First-principles data

| Crystal | Symmetry | Theory | Result |
|---|---|---|---|
| V<sub>2</sub>SiN<sub>2</sub>S<sub>2</sub> | P-6m2 | r2SCAN+rVV10 | volume of the conventional unit cell (7 atoms) 80.44 Å³ |
| scandium oxide (Sc<sub>2</sub>O<sub>3</sub>) | R-3c | r2SCAN+D3(BJ)-ATM | volume of the conventional unit cell (hexagonal axes) 348.0 Å³; number of formula units Z 6 |
| Na<sub>5</sub>H<sub>7</sub>Se<sub>4</sub>O<sub>18</sub> | P-1 | PBEsol | volume of the conventional unit cell (Z = 1) 404.5 Å³ |
| ZnHfN2 | R-3m | HSE06 | volume of the conventional unit cell (hexagonal axes) 133.8 Å³; number of atoms in the cell 12 |
| Cd<sub>4</sub>SeTe<sub>3</sub> | P4/mmm | HSE06 | volume of the conventional unit cell 215.0 Å³; number of formula units Z 1 |
| SrMgS<sub>2</sub>O<sub>8</sub> | R-3 | PET-MAD-S 1.6+D3(BJ) (machine-learned potential) | volume of the conventional unit cell (hexagonal axes) 414.1 Å³; number of formula units Z 3 |
| YTaIr<sub>2</sub>Sb<sub>2</sub> | Pmn2<sub>1</sub> | PBEsol | volume of the conventional unit cell 252.8 Å³; number of atoms in the cell 12 |
| Ti3TaN | Pm-3m | MACE-MPA-0 (machine-learned potential) | volume of the conventional unit cell 73.03 Å³; number of formula units Z 1 |
| TiNbC<sub>2</sub> | P4/mmm | r2SCAN | volume of the conventional unit cell 43.41 Å³; number of atoms in the cell 4 |
| MgWN<sub>2</sub> | P6<sub>3</sub>/mmc | r2SCAN | volume of the conventional unit cell (Z = 2) 77.44 Å³ |
| PbGa<sub>26</sub>N<sub>27</sub> | Fm-3m | r2SCANh | volume of the conventional unit cell 2061 Å³; number of atoms in the cell 216; volume per atom 9.540 Å³ |
| NaPdPt | Imma | r2SCAN | volume of the conventional unit cell (12 atoms) 211.6 Å³ |